Calculated properties

When the Hf-Ag compound HfAg in P4/nmm, No. 129 is calculated with LAK, the unit cell volume (Z = 2) is 81.88 Å³.